First-principles data

Within r²SCAN, hexagonal PtGa intermetallic [P6_3/mmc, no. 194] is found to have a volume of the conventional unit cell of 67.48 Å³ and a number of formula units Z of 2.
tetragonal TiIrAg2 intermetallic [P4/mmm, no. 123] was studied in PET-OMat-S (machine-learned potential), where its volume of the conventional unit cell (Z = 1) equals 64.78 Å³.
triclinic SnGeSe2 [P-1, no. 2] was studied in PET-OMAD-S (machine-learned potential), where its volume of the conventional unit cell equals 190.6 Å³ and its number of formula units Z equals 2.
Within r²SCAN, tetragonal samarium cobalt boride SmCo2B2 [I4/mmm, no. 139] is found to have a volume of the conventional unit cell of 122.7 Å³, a number of formula units Z of 2 and a volume per atom of 12.27 Å³.
Within r²SCAN, orthorhombic zirconium sulfide ZrS2 [Pbca, no. 61] is found to have a volume of the conventional unit cell (Z = 8) of 483.1 Å³.
Cd2Sn2SbAs3 [C2] was studied in r2SCAN+rVV10, where its volume of the conventional unit cell equals 472.2 Å³ and its number of formula units Z equals 2.
Within PBE, monoclinic Mg4S2SeTe [Pm, no. 6] is found to have a volume of the conventional unit cell (8 atoms) of 212.0 Å³.
Within PBE, hexagonal strontium mercury germanide SrHgGe [P6_3mc, no. 186] is found to have a volume of the conventional unit cell (Z = 2) of 165.6 Å³ and a volume per atom of 27.60 Å³.